First-principles data

Crystal & Symmetry & Functional & Result \\
\hline
WTeMo2O12 & I4mm & GGA-PBE & conventional cell volume (32 atoms) 449.5 Å³; volume per atom 14.05 Å³ \\
In3GaAs2Sb2 & Amm2 & PET-OMat-S (machine-learned potential) & conventional cell volume 503.4 Å³; number of atoms in the cell 16; volume per atom 31.46 Å³ \\
ZnAl5As6 & P31m & r²SCAN & conventional cell volume (12 atoms) 273.7 Å³; volume per atom 22.81 Å³ \\
Co3Si & P63/mmc & rVV10 & conventional cell volume (Z = 2) 84.79 Å³ \\